Computed values

Ge2N2O (Cmc21) by PET-OMat-S (machine-learned potential) → volume of the conventional unit cell 284.6 Å³, number of formula units Z 4, volume per atom 14.23 Å³
magnesium metaphosphate (C2/m) by CHGNet 0.3.0+D3(BJ) (machine-learned potential) → volume of the conventional unit cell 205.5 Å³, number of atoms in the cell 18